Computed values

ZrRuCoGe (P4_2/mmc) by r2SCAN => unit cell volume (Z = 2) 117.4 Å³
PNO (I212121) by BEEF-vdW => volume of the unit cell 152.2 Å³, number of atoms in the cell 12
Pt7Cu (Fm-3m) by PET-OMat-S (machine-learned potential) => unit cell volume 485.6 Å³, number of formula units Z 4
PtPd3Ni4 (I4/mmm) by PBEsol => volume of the conventional unit cell (16 atoms) 202.7 Å³
IrB2 (Fm-3m) by r2SCAN => unit cell volume (12 atoms) 127.2 Å³
Cs3H2F (P-3m1) by PET-MAD-S 1.6 (machine-learned potential) => unit cell volume 180.9 Å³, number of formula units Z 1
Hf2Mn3Al (R-3m) by r2SCAN => conventional cell volume (hexagonal axes, 18 atoms) 293.4 Å³, volume per atom 16.30 Å³
MgB2O4 (C2/c) by SevenNet-l3i5 (machine-learned potential) => cell volume (Z = 4) 228.0 Å³
Mo4Pd7Pt (C2) by EAM (force field) => unit cell volume 377.2 Å³, number of formula units Z 2, volume per atom 15.72 Å³
Sr3WTe5 (I-4) by r2SCAN => unit-cell volume 2745 Å³, number of formula units Z 8
tetradymite-type Hf2PTe2 by BEEF-vdW => unit-cell volume (hexagonal axes) 384.3 Å³, number of formula units Z 3, volume per atom 25.62 Å³
monoclinic Ga2O3 by PBEsol => volume of the unit cell 211.2 Å³, number of formula units Z 4
MgZn3Te4 (I-42m) by r²SCAN+rVV10 => volume of the conventional unit cell 471.4 Å³, number of atoms in the cell 16
MoO3 (P4/nmm) by SevenNet-0 (machine-learned potential) => unit-cell volume (8 atoms) 118.6 Å³, volume per atom 14.82 Å³
Mg7VO8 (Fm-3m) by r²SCAN+U => unit cell volume (64 atoms) 602.9 Å³, volume per atom 9.420 Å³
MgRh6Ge3P (P-6m2) by r2SCAN => cell volume V 161.6 Å³, number of atoms in the cell 11
zinc-blende BeSe by r2SCAN => unit cell volume 137.5 Å³, number of atoms in the cell 8, volume per atom 17.19 Å³
Zr4NiP (I422) by r2SCAN => conventional cell volume 221.3 Å³, number of atoms in the cell 12, volume per atom 18.44 Å³
RbHSO4 (Pc) by r2SCAN => cell volume (56 atoms) 833.8 Å³
LiCoV4O8 (R3m) by r2SCAN => unit cell volume (hexagonal axes) 426.7 Å³, number of formula units Z 3
Be2GeN2 (Cmc2_1) by r2SCAN => conventional cell volume (20 atoms) 212.0 Å³
Cd2HgZnSe4 (Pm) by PET-OMat-S (machine-learned potential) => cell volume 227.8 Å³, number of formula units Z 1
Cs2HgPdCl6 (I4/mmm) by PBE => unit cell volume 643.6 Å³, number of atoms in the cell 20
Pd3AgCu2Sn2 (Pm) by r2SCAN => conventional cell volume (Z = 1) 127.0 Å³